{"formula": "IrPtSnSiSb", "sg": "Cmc21", "xc": "r2SCAN+rVV10", "unit cell volume (Z = 4) [Å³]": 384.6}
{"formula": "lithium bromide", "sg": "P63/mmc", "xc": "DFT-PBEsol", "unit cell volume (4 atoms) [Å³]": 78.96}
{"formula": "TiNiSi4", "sg": "R-3m", "xc": "DFT (LDA)", "unit cell volume (hexagonal axes) [Å³]": 255.5, "number of atoms in the cell": 18}
{"formula": "La2Zn3GaAl4", "sg": "P-4m2", "xc": "DFT-r2SCAN", "unit cell volume [Å³]": 199.6, "number of atoms in the cell": 10}
{"formula": "Ag6Cd2HgSn3S6Se6", "sg": "P1", "xc": "DFT-HSE06", "unit cell volume [Å³]": 637.4, "number of atoms in the cell": 24}
{"formula": "WTi3O8", "sg": "C222", "xc": "DFT-PBE", "unit cell volume [Å³]": 289.5, "number of formula units Z": 2}
{"formula": "Ni5Se8", "sg": "C2/m", "xc": "PET-OMat-S (machine-learned potential)", "unit cell volume [Å³]": 457.2, "number of formula units Z": 2, "volume per atom [Å³]": 17.58}
{"formula": "KInSn2", "sg": "I-42d", "xc": "DFT-r2SCAN", "unit cell volume (Z = 8) [Å³]": 1044, "volume per atom [Å³]": 32.61}
{"formula": "Ir2ZnGa", "sg": "Fm-3m", "xc": "vdW-DF-cx", "unit cell volume (16 atoms) [Å³]": 220.3}
{"formula": "Rb2KBiF6", "sg": "Fm-3m", "xc": "DFT (LDA)", "unit cell volume [Å³]": 802.4, "number of atoms in the cell": 40}
{"formula": "gallium monophosphide", "xc": "RPBE", "unit cell volume (Z = 4) [Å³]": 174.6, "volume per atom [Å³]": 21.83}
{"formula": "scandium monogermanide", "sg": "P21/m", "xc": "SOGGA", "unit cell volume [Å³]": 73.83, "number of atoms in the cell": 4}
{"formula": "Sn2ZrS4Te2", "sg": "P3m1", "xc": "vdW-DF3-opt2", "unit cell volume [Å³]": 228.1, "number of formula units Z": 1}
{"formula": "Ge3Sn", "sg": "P-4m2", "xc": "DFT-PBEsol", "unit cell volume [Å³]": 102.5, "number of formula units Z": 1, "volume per atom [Å³]": 25.63}
{"formula": "PtPdSe4", "sg": "P21/c", "xc": "rVV10", "unit cell volume (12 atoms) [Å³]": 280.2}
{"formula": "Ca2Pt2Zn", "sg": "Immm", "xc": "rev-vdW-DF2", "unit cell volume (Z = 2) [Å³]": 211.5, "volume per atom [Å³]": 21.15}